First-principles data

Within r²SCAN+rVV10, hexagonal Ba2Mn2Bi2O [P63/mmc] is found to have a NN Mn–O separation of 1.95 Å, a NN Ba–O separation of 2.76 Å, a NN Mn–Bi separation of 2.87 Å and a NN Ba–Bi separation of 3.58 Å.
Mg3Ni [P42/mnm] was studied in DFT (r2SCAN), where its shortest Ni–Ni distance equals 2.39 Å and its NN Mg–Ni separation equals 2.62 Å.